GeSi15C16 (space group P3m1), B on C's site
functional: the study of a defect (r²SCAN+rVV10, along one configuration coordinate)
room-temperature linewidth of the acceptor emission band: 0.40 eV
total Huang-Rhys (HR) factor of the defect centre: 3.4

MgCdZnS3 (space group Cc), P on S's site
functional: the study of a defect (r²SCAN+rVV10, along one configuration coordinate)
room-temperature linewidth of the acceptor emission band: 0.40 eV
total Huang-Rhys (HR) factor of the defect centre: 15.3